compound, symmetry, functional, result
Ca2Pt2Bi, C2/c, r²SCAN, elastic stiffness constant C44 25.6 GPa; elastic stiffness constant C55 30.1 GPa; elastic stiffness constant C66 32.1 GPa; elastic stiffness constant C15 -10.8 GPa; elastic stiffness constant C25 1.2 GPa; elastic stiffness constant C35 -10.0 GPa
CoCr3P6Te2O24, P1, r2SCAN+U, elastic stiffness constant C44 28.4 GPa; elastic stiffness constant C55 49.8 GPa; elastic stiffness constant C66 51.8 GPa; elastic stiffness constant C14 -5.2 GPa; elastic stiffness constant C15 12.8 GPa; elastic stiffness constant C16 1.8 GPa